Calculated properties

Formula & Symmetry & Functional & Remark & Total magnetic moment per formula unit [μB] \\
\hline
In7VAs8S32 & I-4 & r2SCAN+rVV10 & the magnetic order is undecided & 2.00 \\